DFT results

formula & symmetry & case & method & remark & result \\
\hline
ScBi3O6 & No. 148 & Bi-on-Sc antisite (Bi_Sc), site 3a at 0 0 0, in the growth that favours it most & r2SCAN with HSE06 band edges & further charges may be stable & formation energy at the VBM for charge state +2 -1.72 eV \\
In3Y2La & No. 123 & - & r²SCAN & - & heat of formation -0.62 eV atom⁻¹ \\
C4H14MgN2O10P2 & No. 4 & - & r2SCAN+rVV10 & - & 11 component of the elastic stiffness tensor in Voigt notation 40.3 GPa; 12 component of the elastic stiffness tensor in Voigt notation 22.3 GPa; 13 component of the elastic stiffness tensor in Voigt notation 21.7 GPa; 22 component of the elastic stiffness tensor in Voigt notation 67.1 GPa; 23 component of the elastic stiffness tensor in Voigt notation 26.6 GPa; 33 component of the elastic stiffness tensor in Voigt notation 65.5 GPa \\
Zr2Sc2N3 & No. 12 & - & r²SCAN & - & NN Sc–N separation 2.20 Å; NN Zr–N separation 2.23 Å \\
MoAgSr2O6 & No. 14 & - & r²SCAN & - & per-atom electron population of the occupied Ag(4d) states 9.4; normalized first moment of the occupied Ag 4d projected density of states about the VBM -3.25 eV; per-atom electron population of the occupied Mo(4d) states 3.4; normalized first moment of the occupied Mo 4d projected density of states about the VBM -4.74 eV; per-atom electron population of the occupied O(2p) states 5.0; normalized first moment of the occupied O 2p projected density of states about the VBM -2.70 eV \\
NbCoLaCaO6 & No. 7 & - & r2SCAN+U & - & average on-site harmonic force constant for calcium 106 N/m; average on-site harmonic force constant for lanthanum 186 N/m; average on-site harmonic force constant for cobalt 164 N/m; average on-site harmonic force constant for niobium 465 N/m; average on-site harmonic force constant for oxygen 174 N/m \\
alpha-SnO & - & F-vacancy pair (F_O–V_Sn) & HSE & - & net magnetic moment of the defect with charge -1 0 μB \\
Sr2CePaAs4 & P2/m & - & r2SCAN+rVV10 & - & magnetisation μ0M 0.050 T; degree of spin polarisation at the Fermi energy 73 % \\
PbZrO3 & R-3c & - & r²SCAN & - & calculated Eg (direct) 3.20 eV; calculated band gap including spin-orbit coupling 2.83 eV \\
Nb15Ti & No. 221 & neutral Nb-site vacancy (V_Nb) (site 2 of 4), 32-atom cell, Nb-rich & GGA-PBEsol & - & formation enthalpy 2.69 eV \\
Sc4S & No. 166 & - & DFT-LDA & - & minimum optical phonon frequency ω_min at the Γ point (imaginary modes negative) 77.29 1/cm \\
Al2GaLa2Ge & No. 187 & - & MS1 & - & average DOS within approximately ±0.2 eV of the Fermi level 0.401 states/eV per atom \\
C3H5N4NaO6 & No. 14 & - & r2SCAN+rVV10 & - & a-axis hole mass mh,a 1.1 m_0 \\
Ga8SbAs7 & No. 216 & Cr-for-Ga substitution (Cr_Ga), site 16e at 0.13 0.13 0.13 & HSE & - & (0/-) charge transition level above the VBM 0.68 eV; (0/-) charge transition level below the CBM 0.23 eV \\
K3Ag2CrF9 & P-3m1 & - & r2SCAN+U & - & 4d-projected local density of states at the Fermi level per eV per silver atom 0.87; 3d-projected local density of states at the Fermi level per eV per chromium atom 0.041; 2p-projected local density of states at the Fermi level per eV per fluorine atom 0.11 \\
GaTeCl & No. 58 & at 300 K & r2SCAN+rVV10 & - & lattice thermal conductivity κL of an individual 100 nm crystallite along the a axis 1.7 W/m-K; b-axis κph within one 100 nm crystallite 0.45 W/m-K; c-axis κph within one 100 nm crystallite 2.5 W/m-K \\